Simulation summary

Compound, Symmetry, Theory, Computed energy band gap [eV]
Fe3Cr2P6TeO24, R3, HSE06, 1.43